Computed values

| Crystal | Space group | Method | Result |
|---|---|---|---|
| 2H-InAs | - | PET-MAD-S 1.6 (machine-learned potential) | unit-cell volume 113.7 Å³; number of atoms in the cell 4 |
| PbAlS2F | P4/mmm | revPBE | volume of the unit cell 91.57 Å³; number of atoms in the cell 5 |
| tetragonal Hf$_3$ZrO$_8$ | P$\bar{4}$m2 | DFT (PBEsol) | volume of the conventional unit cell 131.3 Å³; number of formula units Z 1 |
| Sn3SeTe2 | P-3m1 | MACE-MPA-0 (machine-learned potential) | conventional cell volume (6 atoms) 185.4 Å³ |
| TiMo3N4 | P2/m | SCAN | cell volume V (8 atoms) 78.73 Å³; volume per atom 9.841 Å³ |
| cubic Fe$_4$N | Pm$\bar{3}$m | DFT-LDA | unit cell volume 48.44 Å³; number of formula units Z 1; volume per atom 9.688 Å³ |
| ZnHfN2 | I41/amd | DFT (PBEsol) | volume of the conventional unit cell (Z = 4) 178.0 Å³ |
| beta-NiZn | Pm$\bar{3}$m | DFT-LDA | unit cell volume 22.09 Å³; number of formula units Z 1; volume per atom 11.05 Å³ |
| TaSn2S2Se4 | Cm | r2SCAN+D3(BJ) | volume of the unit cell (Z = 2) 451.5 Å³ |
| monoclinic La$_6$SbAs$_3$Te$_2$ | C2/m | r2SCAN+rVV10 | conventional cell volume 759.4 Å³; number of atoms in the cell 24 |
| orthorhombic Mo$_2$C | Pnnm | MACE-MPA-0 (machine-learned potential) | cell volume V 74.08 Å³; number of atoms in the cell 6 |
| orthorhombic Mg$_2$CuGa$_3$ | Pmm2 | HSE06 hybrid DFT | conventional cell volume 105.3 Å³; number of atoms in the cell 6; volume per atom 17.56 Å³ |